First-principles data

formula  space group  case  theory  remark  result
Ca4Bi2Te  I-42d  -  r2SCAN with spin–orbit coupling  The undoped crystal's own electrons and holes change the coefficient by 10 μV/K or more up to 10¹⁸ per cm³ at 900 K, and the second set's often at heavier doping and lower temperature too. Those values hang on the gap, and on giving electrons and holes the same relaxation time. r2SCAN usually makes a gap too narrow. HSE06 gives these bands a gap of 1.19 eV  intrinsic Seebeck coefficient at 600 K 583 uV/K; intrinsic Seebeck coefficient at 900 K 408 uV/K
Ca$_2$Pt$_4$AlSi$_3$  P$\bar{4}$m2, no. 115  -  r²SCAN  -  L* (CIELAB colour) 82; a* 0.00; CIELAB b* 13; chroma (C*$_{ab}$) 13
elpasolite dipotassium sodium hexafluoroaluminate  -  -  r²SCAN  -  K RMS displacement per axis at 298 K 0.121 Å; Na RMS displacement per axis at 298 K 0.094 Å; Al RMS displacement per axis at 298 K 0.080 Å; F RMS displacement per axis at 298 K 0.125 Å
2-manganese tetraphosphide  P$\bar{1}$, no. 2  S at the P position, 2i position, fractional coordinates 0.24, 0.83, 0.12  r2SCAN with HSE06 band edges  -  no. of unpaired e⁻ (charge +1) 0.00; no. of unpaired e⁻ (charge 0) 1
Hf2Pd9In  P4/mmm  -  r²SCAN  -  V$_{zz}$(In) 1.43 ×10²¹ V/m²; EFG asymmetry (In) 0.00; modulus of the indium nuclear quadrupole coupling e²Qq/h 26.7 MHz; highest NQR transition frequency for In 4.45 MHz
CrTiZrN$_3$  I4mm, no. 107  neutral N vacancy (next to 4 Cr, 1 Ti and 1 Zr), 30-atom cell, μ$_i$ = μ$_i$(pure element)  PET-OMat-S (machine-learned potential)  -  E$_f$ 1.67 eV
CdI2-type silicon disulfide  -  -  HSE06+D3  -  ε$_{inf}$ 6.35; lowest optical phonon frequency ω$_{opt}$(Γ) 252 1/cm; maximum phonon frequency ω$_{max}$ at Γ (with NAC) 619 1/cm
MgPb$_3$S$_2$Se$_2$  R$\bar{3}$m, no. 166  -  r2SCAN+rVV10  doubtful: it includes the strain energy of another functional's geometry  ΔH$_f$ -0.89 eV per atom
a-Zr–La–Si–Y–O (14 at.% Zr, 7.9 at.% La, 7.2 at.% Si, 6.8 at.% Y and 64.2 at.% O)  -  -  r2SCAN+rVV10  a learned potential made the glass; this method failed its lab check; its conductivities tend to be low  100 K thermal conductivity by the Allen-Feldman (AF) method 0.421 W m-1 K-1; 150 K thermal conductivity by the Allen-Feldman (AF) method 0.575 W m-1 K-1; 200 K thermal conductivity by the Allen-Feldman (AF) method 0.681 W m-1 K-1; 250 K thermal conductivity by the Allen-Feldman (AF) method 0.755 W m-1 K-1; 400 K thermal conductivity by the Allen-Feldman (AF) method 0.869 W m-1 K-1; 500 K thermal conductivity by the Allen-Feldman (AF) method 0.903 W m-1 K-1
Ca$_3$MgIn (0 0 1)  Cmcm, no. 63  top layer Ca$_3$MgIn, then Ca$_3$MgIn  r²SCAN  -  surface energy 0.62 J/m^2
HfZr2C3  C2/m  -  r²SCAN  -  elastic constant C$_{44}$ 184 GPa; elastic constant C$_{55}$ 183 GPa; elastic constant C$_{66}$ 177 GPa; elastic constant C$_{15}$ -7.8 GPa; elastic constant C$_{25}$ 8.2 GPa; elastic constant C$_{35}$ 0.6 GPa
Sc$_3$Sn$_7$  Cmmm, no. 65  -  r²SCAN  -  ρλ along the worst axis 35.8 ×10⁻¹⁶ Ω m²
Ca$_3$Al$_2$P$_4$  C2/c, no. 15  -  r2SCAN with spin–orbit coupling  -  relaxation-time-normalized electrical conductivity of the undoped crystal along its most conductive axis at 900 K 0.00056 ×10¹⁸ per Ω m s; second-largest principal value of intrinsic σ/τ at 900 K 0.00025 ×10¹⁸ per Ω m s; lowest principal conductivity over scattering time at 900 K without doping 0.00020 ×10¹⁸ per Ω m s
BaRhTeO$_6$ (11$\bar{2}$0)  P312, no. 149  d$_{slab}$ = 5.2 Å  HISS  doubtful: this k-mesh is coarse for a metal  surface electron affinity χ 4.48 eV
Bi$_3$In$_5$S$_{12}$  C2/m, no. 12  N at the S position, 4i position, fractional coordinates 0.19, 0, 0.35  r2SCAN with HSE06 band edges  -  zero-phonon energy for electron capture at a centre of charge 0 1.52 eV; d$_{FC}$ (electron capture, initial charge state 0) 0.79 eV; mean phonon energy of the q → q − 1 electron-capture transition with q = 0 21 meV; lower bound on the HR factor for electron capture at charge 0 37.2; classical electron capture barrier for charge state 0 0.17 eV; E$_{em}$ (radiative e⁻ capture, initial charge 0) 0.74 eV
tetragonal MgAs$_4$(100) covered by cubic BeTe(110)  -  -  r2SCAN+rVV10  -  work per unit area to separate the interface into two free surfaces 0.57 J/m^2; minimum atom–atom distance between film and substrate 2.19 Å; interface dipole barrier 0.13 eV
ZrPdAuZn  F$\bar{4}$3m, no. 216  -  MACE-MPA-0 (machine-learned potential)  without LO-TO splitting  highest optical phonon frequency at Γ 152 1/cm
MnSnF$_6$  R$\bar{3}$, no. 148  -  r2SCAN+U and HSE06  -  strongest infrared line wavenumber 550 1/cm; IR intensity of the most intense mode 706 km/mol; total IR intensity 1882 km/mol; ω$_{LO}$,max 634 1/cm
Cu2PdGe  Fmmm  -  r²SCAN  -  ρλ along the worst axis 13.7 ×10⁻¹⁶ Ω m²
CsNaLiP  R3m, no. 160  -  r2SCAN+rVV10 shifted to the HSE06 gap  -  long-wavelength refractive index 2.50; ε$_{inf}$ 6.24; n at 589 nm 3.03; long-wavelength birefringence 0.114; birefringence Δn at 589 nm 0.373; optical absorption edge at 1 μm⁻¹ (direct transitions only) 0.81 eV
Ce2Fe17C3  R-3m  -  r²SCAN  -  mean Ce Bader volume 18.2 Å3; mean Fe Bader volume 12.5 Å3; mean C Bader volume 10.3 Å3
V$_2$Fe$_3$Ge$_2$  R3m, no. 160  for T = 600 K  r²SCAN  -  cutoff frequency for 50% of the phonon heat transport in 100 nm grains 125 1/cm; cutoff frequency for 90% of the phonon heat transport in 100 nm grains 267 1/cm
ScWMo4  C2/m  -  r²SCAN  -  modulus of elasticity in shear 99.0 GPa; modulus of elasticity 258 GPa; Poisson's ratio (μ) 0.30; crystallographic density D$_x$ 10.4 g/cm³; modulus of hydrostatic compression 216 GPa; universal elastic anisotropy index 0.19
Pd$_5$In$_3$/AlGaN$_2$(0001) interface  -  -  r²SCAN  -  specific interface energy γ$_i$ 1.77 J/m^2